We ran GGA-PBEsol on FeBi₂TiO₆ (R3̄) and found that its unit cell volume (hexagonal axes) is 362.7 Å³ and its number of atoms in the cell is 30.